Computed values

formula; symmetry; functional; result
rhombohedral mercuric fluorosilicate (HgSiF6); R-3; DFT-r2SCAN; unit cell volume (hexagonal axes, 24 atoms) 299.0 Å³
hexagonal NaNbO2; P6_3/mmc; DFT (LDA); "unit cell volume 83.36 Å³; number of atoms in the cell 8"
Ba2CdAsBi; Cmc21; DFT-HSE06; unit cell volume (20 atoms) 726.2 Å³
tetragonal TbAgOS; P4/nmm; DFT-r2SCAN; "unit cell volume 137.4 Å³; number of formula units Z 2; volume per atom 17.18 Å³"
orthorhombic Zr2PdSi2; Immm; SOGGA; unit cell volume (Z = 2) 165.3 Å³
tetragonal MgAg2F12; P-4m2; rev-vdW-DF2; "unit cell volume 224.2 Å³; number of formula units Z 1"
trigonal Sn3Pb3C4Ge2; P3m1; r2SCAN+rVV10; unit cell volume (12 atoms) 253.8 Å³
trigonal LiBaAlSb2; P3m1; DFT-r2SCAN; unit cell volume (Z = 1) 151.1 Å³
NaFeP2O8; P-1; r2SCAN+U; "unit cell volume 144.4 Å³; number of formula units Z 1"
Hf8C3N4; C2/m; DFT-r2SCAN; "unit cell volume 382.2 Å³; number of formula units Z 2; volume per atom 12.74 Å³"
cubic In2Ge; Fm-3m; SCAN; "unit cell volume (Z = 4) 313.6 Å³; volume per atom 26.13 Å³"
rhombohedral ordered K0.5Li0.5TaO3; R3m; SevenNet-l3i5 (machine-learned potential); unit cell volume (hexagonal axes, 30 atoms) 387.7 Å³
alpha-aluminium oxide; R-3c; DFT-HSE06; "unit cell volume (hexagonal axes, 30 atoms) 253.8 Å³; volume per atom 8.460 Å³"
rhombohedral ordered Ba0.5Sr0.5O; R-3m; HSE06+D3; unit cell volume (hexagonal axes, 12 atoms) 220.2 Å³
3R-NbS2; R3m; PBE+D3(BJ); "unit cell volume (hexagonal axes) 166.7 Å³; number of formula units Z 3"
GaNbO4; C2/m; PET-OMat-S (machine-learned potential); "unit cell volume 313.0 Å³; number of atoms in the cell 24; volume per atom 13.04 Å³"
tetragonal ordered LiSn0.5Ge0.5S2; I-42m; DFT-r2SCAN; unit cell volume (16 atoms) 326.7 Å³
cubic NiRu3Si8; Pm-3m; optB88-vdW; "unit cell volume (Z = 1) 183.0 Å³; volume per atom 15.25 Å³"
WNbCo6; P4/mmm; PET-OMat-S (machine-learned potential); unit cell volume (Z = 1) 94.70 Å³
tetragonal Hf8Ru3Au; P4/mmm; DFT-PBEsol; unit cell volume (12 atoms) 221.5 Å³
orthorhombic SiI3At; Pmn2_1; rev-vdW-DF2; unit cell volume (10 atoms) 429.3 Å³
Ta2BS; P63/mmc; DFT-r2SCAN; "unit cell volume 112.2 Å³; number of atoms in the cell 8; volume per atom 14.03 Å³"
monoclinic La2Fe2AlSiC; Cm; OFR2; unit cell volume (14 atoms) 250.4 Å³
orthorhombic ordered MgNi2As0.5P1.5; Amm2; DFT-PBEsol; unit cell volume (20 atoms) 272.2 Å³